r2SCAN predicts that Ca2O2Cl3 in C2/m, monoclinic (remark: doubtful: two programs disagree under PBEsol) has a shortest O nearest-neighbour distance of 1.343 angstrom and a distance from O to its farthest first-shell neighbor of 1.343 angstrom.